Computed values

| compound | space group | theory | result |
|---|---|---|---|
| Au1 Br3 I2 Rb6 | #12 | r2SCAN+rVV10 shifted to the HSE06 gap | refractive index at long wavelengths 1.73; electronic permittivity 3.01; refractive index at 589 nm 1.79; birefringence at long wavelengths 0.004; birefringence at 589 nm 0.008; Abbe number 18 |
| Br2 Cl1 Cs2 I1 Pt1 | #6 | PET-OMat-S (machine-learned potential) | formation energy -1.3 eV/atom |
| Al8 Rh2 Zn1 | #12 | r2SCAN | elastic constant (C11) 226 GPa; elastic constant (C12) 82.8 GPa; elastic constant (C13) 83.2 GPa; elastic constant (C22) 171 GPa; elastic constant (C23) 80.2 GPa; elastic constant (C33) 236 GPa |
| Al7 Ca3 Cu2 | #166 | r2SCAN | net magnetic moment 0.0 μB/atom |